Computed values

Q: What does DFT (PBEsol) give for InAl2GaAs3Sb (P1)?
A: The unit cell volume (16 atoms) is 408.7 Å³ and the volume per atom is 25.54 Å³.

Task: estimate the DFT (r2SCAN) result for ordered GaP0.5Sb0.5 (#115).
Answer: volume of the conventional unit cell 97.25 Å³, number of atoms in the cell 4 and volume per atom 24.31 Å³

Task: estimate the DFT-LDA result for BP (P63/mmc).
Answer: unit cell volume 62.37 Å³ and number of formula units Z 2

Task: estimate the PET-OMAD-S (machine-learned potential) result for CdZn3S3Te (#156).
Answer: unit cell volume (8 atoms) 181.5 Å³ and volume per atom 22.68 Å³

Task: estimate the MACE-MPA-0 (machine-learned potential) result for BaSrPbZrO6 (#216).
Answer: volume of the unit cell (40 atoms) 622.1 Å³

Q: What does DFT (r2SCAN) give for BaPt2As2 (#139)?
A: The volume of the unit cell is 420.6 Å³ and the number of atoms in the cell is 20.

Task: estimate the DFT (r2SCAN) result for La2GdN3 (#164).
Answer: unit cell volume 105.2 Å³ and number of formula units Z 1

Q: What does HSE12s give for CaCdMg4Cu4 (#2)?
A: The unit cell volume is 199.4 Å³, the number of formula units Z is 1 and the volume per atom is 19.94 Å³.

Task: estimate the DFT (r2SCAN) result for Rb4Mg3H10 (#64).
Answer: conventional cell volume (68 atoms) 1133 Å³ and volume per atom 16.66 Å³

Q: What does DFT (r2SCAN) give for Sc3P2 (Pnma)?
A: The unit cell volume (Z = 4) is 378.0 Å³.

Task: estimate the PW91 result for Pt2Si3 (#164).
Answer: conventional cell volume 82.24 Å³ and number of atoms in the cell 5

Q: What does DFT (r2SCAN) give for Cu6In (#129)?
A: The volume of the unit cell (56 atoms) is 716.8 Å³ and the volume per atom is 12.80 Å³.